First-principles data

CuGaSiSe4 in I-4, tetragonal, at 600 K
functional: r²SCAN
lattice contribution to the thermal conductivity along a within one grain of size 100 nm: 1.8 W/m·K
b-axis lattice thermal conductivity of a single 100 nm grain: 1.8 W/m·K
κL along c in a single 100 nm grain: 2.5 W/m·K

ordered AuIn0.5Al1.5 in P-4m2, tetragonal, magnesium on the indium site (Mg_{In}), 1 in 4
functional: AM05
remark: doubtful: it includes the strain energy of another functional's geometry
substitutional energy: -0.40 eV